Computed values

Crystal, Symmetry, System, Theory, Remark, Result
MnTiO3(01-12)/WSe2(0001) junction, -, -, r2SCAN+rVV10 with HSE06 band edges, -, valence-band offset (MnTiO3 minus WSe2) -0.670 eV; conduction-band offset (MnTiO3 minus WSe2) 1.27 eV
Ta2MoOs, "Fm-3m, cubic", -, PBEsol+DMFT, -, largest screened d-shell local moment in the paramagnetic phase 0.012 Bohr magnetons; maximum short-time (τ = 0) d-shell moment 1.657 Bohr magnetons; mass enhancement m*/m 1.027
K2U3O8(IO3)4, "P-1, triclinic", -, r²SCAN, -, volumetric mass density 5.54 g/cm³; E_compound − E_competing phases -18 meV per atom; cohesive energy of the solid 4.54 eV/atom
Sc2In4O9, P-3c1, self-trapped electron, r²SCAN, no self-trapped carrier was found, polaron binding energy 0.00 eV
Sr2Ga3Ge4, "Cmce, orthorhombic", -, r²SCAN, -, hyperbolic window width 0.00 eV; ⟨ε2^inter⟩ (800–2500 nm) 48
Mg2SnVO6, "P1, triclinic", -, r2SCAN+U, -, "√⟨u_a²⟩ of V at 298 K 0.057 Å; u_rms(V) along b at 298 K 0.057 Å; u_rms,∥c(V, 298 K) 0.057 Å; √⟨u_a²⟩ of O at 298 K 0.068 Å; u_rms(O) along b at 298 K 0.069 Å; u_rms,∥c(O, 298 K) 0.072 Å"
Pt5GeAs, "P4/mmm, tetragonal", -, r²SCAN, -, DOS at the Fermi level 0.59 per eV per atom
Tl2OsBr4Cl2, "C2/m, monoclinic", -, r2SCAN+rVV10, -, Tl 6s PDOS per atom integrated over occupied states 2.0; occupied Tl 6s band center relative to the valence band maximum -4.20 eV; Tl 6p PDOS per atom integrated over occupied states 0.8; Os 5d PDOS per atom integrated over occupied states 6.2; occupied Os 5d band center relative to the valence band maximum -3.33 eV; Br 4p PDOS per atom integrated over occupied states 5.3
Nb2Pd, Fmmm, +0.5% biaxial strain in the (100) plane, HSE06, -, density of states within about 0.2 eV of the Fermi energy 0.550 states/eV per atom; ⟨vF⟩ 6.261 10⁵ m/s; ΔE vs. the undeformed cell 0.417 meV per atom; mean in-plane stress (negative in compression) 0.801 GPa
Al3O3N, "R-3m, rhombohedral", -, "diffusion Monte Carlo on cohesion (with LDA's fixed nodes, against r2SCAN)", -, cohesive energy correction ΔE_coh from diffusion quantum Monte Carlo -0.01 eV/atom
La4RhTe3, "P2/c, monoclinic", -, r2SCAN+rVV10, -, first-neighbor distance r(La–Rh) 2.82 Å; first-neighbor distance r(La–Te) 3.17 Å
HfIrAuZn, "I-4m2, tetragonal", -, r²SCAN, -, computed Eg^SOC 0.00 eV
GaAl4P5, "Imm2, orthorhombic", "phosphorus-on-gallium antisite defect (P(Ga)), optimal growth conditions for forming the defect", r2SCAN with HSE06 band edges, -, formation energy with the Fermi level at midgap 1.50 eV
Co2PdPt4Cu, "P4mm, tetragonal", -, r²SCAN, -, mean Bader charge on cobalt atoms 0.62 e; mean Bader charge on palladium atoms 0.10 e; mean Bader charge on platinum atoms -0.43 e; mean Bader charge on copper atoms 0.39 e
Bi2Si3O9, P63/m, -, r2SCAN0, -, magnetic moment per atom 0.0 μ_B/atom
LiScO2, "I41/amd, tetragonal", -, r²SCAN, -, cV(298 K) 0.912 J/(g K)
Na8Bi2Te, "Immm, orthorhombic", -, r2SCAN+rVV10, -, Te 5p PDOS per atom integrated over occupied states 5.3; occupied Te 5p band center relative to the valence band maximum -2.54 eV
RbGaPo2, I4/mcm, -, HSE06, -, computed band gap 1.2 eV
MnPd2Cu, "P4/mmm, tetragonal", -, r²SCAN, -, average atomic basin volume of manganese from Bader analysis 10.7 Å^3; average atomic basin volume of palladium from Bader analysis 16.8 Å^3; average atomic basin volume of copper from Bader analysis 11.8 Å^3
Mg2RuH6, "Fm-3m, cubic", "(111) facet, top layer MgH3, then Ru, from the bulk band edges", r²SCAN, -, surface electron affinity χ 2.2 eV
Ag6Ga2Al, "P-1, triclinic", -, r²SCAN, -, Al 3p PDOS per atom integrated over occupied states 2.4; occupied Al 3p band center relative to the Fermi level -4.12 eV
C10H11N3O5, P-1, -, r2SCAN+rVV10, -, electron m* at 2° relative to [1−10] 12 m_0
TaWTe4, "Pmn21, orthorhombic", -, r2SCAN+rVV10, -, volume 26 A^3/atom
BaCrS3, "P63/mmc, hexagonal", -, r2SCAN+SOC, -, orbital moment of Cr for a-axis magnetisation -0.016 Bohr magnetons; orbital moment of S for a-axis magnetisation 0.001 Bohr magnetons; m_orb(S) for M ∥ c 0.002 Bohr magnetons
Hf2MoO6, P-1, at 600 K, r2SCAN+U, -, 50% thermal conductivity accumulation frequency at 100 nm grain size 106 cm^-1; 90% thermal conductivity accumulation frequency at 100 nm grain size 311 cm^-1
ZrAgSn, Pnma, -, r²SCAN, -, ε2 at 0.5 eV excluding the intraband (Drude) term 35; ε2 at 0.75 eV excluding the intraband (Drude) term 29; ε2 at 1 eV excluding the intraband (Drude) term 28; ε2 at 1.25 eV excluding the intraband (Drude) term 26; ε2 at 1.5 eV excluding the intraband (Drude) term 21; ε2 at 2 eV excluding the intraband (Drude) term 17
VAu2, "Immm, orthorhombic", -, PBEsol, not the ground state, "volumetric mass density 15.48 g/cm³; nearest-neighbor distance averaged over all atoms 2.748 Å; unit cell dimension a 3.183 Å; cell length b 3.559 Å; cell length c 8.424 Å; ⟨dNN⟩ (Au site, 12-fold coordination) 2.848 Å"
Si16TeS31, "C2, monoclinic", -, B3LYP, -, computed Eg^SOC 3.91 eV; volumetric mass density 2.23 g/cm³; E_compound − E_competing phases 78 meV per atom
Sr2NiMoO6, Fm-3m, -, r2SCAN+U, -, Mo quadrupolar asymmetry parameter ηQ 0.00; magnitude of the Mo quadrupole coupling constant 0.053 MHz; maximum molybdenum nuclear quadrupole resonance (NQR) frequency 0.016 MHz; oxygen electric field gradient (Vzz) 2.63 ×10²¹ V/m²; O quadrupolar asymmetry parameter ηQ 0.00; magnitude of the O quadrupole coupling constant 1.63 MHz
LaTiNbO6, "C2, monoclinic", hole carriers, HSE06+SOC, -, Seebeck coefficient at 600 K and a carrier concentration of 1e+18 cm⁻³ 790 μV K⁻¹; Seebeck coefficient at 600 K and a carrier concentration of 1e+19 cm⁻³ 592 μV K⁻¹; Seebeck coefficient at 600 K and a carrier concentration of 1e+20 cm⁻³ 395 μV K⁻¹; Seebeck coefficient at 600 K and a carrier concentration of 1e+21 cm⁻³ 207 μV K⁻¹
GaCr5Se8, "C2/m, monoclinic", -, r²SCAN, -, modulus of elasticity in shear 28 GPa; Young's modulus (Y) 72 GPa
AgCuS, "Cmcm, orthorhombic", silver-site cadmium (Cd(Ag)), r2SCAN with HSE06 band edges, -, number of singly occupied orbitals in the +1 charge state 0.00; number of singly occupied orbitals in the 0 charge state 1; number of singly occupied orbitals in the -1 charge state 0.00